{"formula": "Zn2Ge2P3Bi", "sg": "C2", "xc": "PBEsol", "cell volume (Z = 2) [Å³]": 352.8}
{"formula": "Cd2PbS3", "sg": "Imm2", "xc": "SCAN", "conventional cell volume (Z = 2) [Å³]": 338.0}
{"formula": "AuCu3-type Bi3La", "xc": "PBE", "volume of the unit cell (4 atoms) [Å³]": 126.9, "volume per atom [Å³]": 31.73}
{"formula": "CdTe", "sg": "P6_222", "xc": "BLYP+D3(BJ)", "conventional cell volume (Z = 3) [Å³]": 181.8}
{"formula": "Zr3V5Bi", "sg": "Ama2", "xc": "r2SCAN", "volume of the conventional unit cell (72 atoms) [Å³]": 1326}
{"formula": "Al4AsCdP2SbSe", "sg": "Pm", "xc": "HSE06", "conventional cell volume (Z = 2) [Å³]": 479.1}
{"formula": "CuMnPtSc", "sg": "F-43m", "xc": "HISS", "conventional cell volume [Å³]": 261.3, "number of atoms in the cell": 16}
{"formula": "Li3Mg6N20NaW10", "sg": "Pmm2", "xc": "r2SCAN", "unit cell volume [Å³]": 392.4, "number of atoms in the cell": 40}
{"formula": "MnRuBi4", "sg": "P2/m", "xc": "MACE-MPA-0 (machine-learned potential)", "remark": "not the ground state", "unit cell volume (6 atoms) [Å³]": 152.9, "volume per atom [Å³]": 25.48}
{"formula": "Co2Mo3Ni", "sg": "P-6m2", "xc": "PET-OMat-S (machine-learned potential)", "unit cell volume [Å³]": 79.57, "number of formula units Z": 1}
{"formula": "B2 RuZr", "sg": "Pm-3m", "xc": "PBE", "unit-cell volume (2 atoms) [Å³]": 34.94}
{"formula": "V3W13SnAs", "sg": "P4mm", "xc": "r2SCAN", "unit cell volume [Å³]": 281.2, "number of atoms in the cell": 18, "volume per atom [Å³]": 15.62}